First-principles data

Au₂BaCa₂ (Cmc2₁, #36), (010) surface, 14.6-Å-thick slab; PBEsol; surface energy 0.55 J m-2
ordered CdSe₀.₅S₀.₅ (I-42d, #122), (110) surface, Cd₂SeS termination above Cd₂SeS; r2SCAN+rVV10; surface energy 0.52 J m-2
BiCuS₂ (Pnma, #62), (102) surface, S termination above 2 Cu; r2SCAN+rVV10; surface energy 0.55 J m-2
Sr7PdGa16Te16Se16 (C2), (10-1) surface; r2SCAN; surface energy 0.42 J m-2